First-principles data

formula, space group, system, functional, magnetic moment per atom [μB/atom]
RbKReF6, P-31c, -, DFT-r2SCAN, 0.33
ScHf2Sn, Cmcm, -, r2SCAN+rVV10, 0.00
LaCu2F6(010), C2/m, thickness t = 4.1 Å, DFT-r2SCAN, 0.11
AuMnO2, C2/m, on the lattice of AgMnO2, DFT-HSE06, 1.00